DFT results

C₆N₄S₂Cl₂ (space group P2₁/c, monoclinic)
functional: r²SCAN+rVV10
NN C–N separation: 1.35 Å
closest C–C contact distance: 1.40 Å
NN N–S separation: 1.60 Å
NN C–Cl separation: 1.70 Å

AgC₂N₂H₄S (space group P-1, triclinic)
functional: r²SCAN+rVV10
NN N–H separation: 1.02 Å
NN C–H separation: 1.09 Å
NN C–N separation: 1.17 Å
NN C–S separation: 1.63 Å
NN Ag–N separation: 2.13 Å

BaSi₇N₁₀ (space group Pc, monoclinic), Siᵢ center, in the growth that favours it most
functional: r²SCAN with HSE06 band edges
remark: further charges may be stable
formation energy at the VBM for charge state -4: 22.61 eV

PaScLiS₄ (space group Imma, orthorhombic)
functional: r2SCAN meta-GGA
Sc 3d orbital occupancy per atom: 1.5
Pa 6d orbital occupancy per atom: 2.3
Pa 5f orbital occupancy per atom: 1.8
occupied Pa 5f band center relative to the valence band maximum: -1.43 eV
S 3p orbital occupancy per atom: 4.7
occupied S 3p band center relative to the valence band maximum: -3.73 eV

TlNiCoCl6 (space group P312)
functional: r²SCAN+U+rVV10 shifted to the HSE06 gap
refractive index n (λ → ∞): 2.04
high-frequency dielectric constant: 4.17
refractive index at a wavelength of 589 nm: 2.18
Δn(λ → ∞): 0.025
589 nm birefringence: 0.046
photon energy hν at the 1 per micron onset of direct absorption: 2.74 eV

orthorhombic Sb₂Se₃
functional: r²SCAN+rVV10
hole effective mass along [001]: 0.54 m_e
hole mass along the b-axis: 0.92 m_e
a-axis hole effective mass: 2.9 m_e

Pd₄MgLaSb₂ (space group R-3m, rhombohedral)
functional: r2SCAN meta-GGA
average Bader volume of La: 22.3 Å3
average Bader volume of Mg: 5.3 Å3
average Bader volume of Pd: 21.0 Å3
average Bader volume of Sb: 23.1 Å3

AlZnLa₃S₇ (space group P6₃, hexagonal), Zr_La center
functional: r²SCAN with HSE06 band edges
remark: further charges may be stable
no. of unpaired e⁻ (charge +1): 0.00
no. of unpaired e⁻ (charge 0): 1

SnBaLi₂Se₄ (space group I-42m, tetragonal)
functional: r²SCAN+rVV10
volume per atom: 26.8 A^3/atom

BiK₂Cs₄As (space group P-6m2, hexagonal)
functional: r²SCAN+rVV10 shifted to the HSE06 gap
ordinary refractive index at 589 nm: 0.83
index of refraction for c-polarized light (589 nm): 2.34

GaSiAsS (space group P3m1, trigonal)
functional: r²SCAN+rVV10
G: 22.6 GPa
elastic modulus: 55.8 GPa
Poisson's coefficient ν: 0.24
theoretical density: 3.79 g/cm³
incompressibility K: 24.9 GPa
universal anisotropy: 6.3

Mo₂Ho₂C₃ (space group C2/m, monoclinic), electrons in the conduction band
functional: r²SCAN+SOC
remark: The undoped crystal's own electrons and holes change the coefficient by 10 μV/K or more up to 10²¹ per cm³ at 300 K, up to 10²¹ at 600 K and up to 10²¹ at 900 K, and the second set's often at heavier doping and lower temperature too. Those values hang on the overlap, and on giving electrons and holes the same relaxation time. r2SCAN can close a real gap
S (600 K, doping 1e+18 cm⁻³): -15 μV K⁻¹
S (600 K, doping 1e+19 cm⁻³): -15 μV K⁻¹
S (600 K, doping 1e+20 cm⁻³): -15 μV K⁻¹
S (600 K, doping 1e+21 cm⁻³): -18 μV K⁻¹